formula; symmetry; functional; result
monoclinic Co3Ir3Mo2; Pm, No. 6; r2SCAN meta-GGA; conventional cell volume (Z = 1) 105.7 Å³
monoclinic EuSrNI; C2/m, No. 12; r2SCAN meta-GGA; conventional cell volume (16 atoms) 416.5 Å³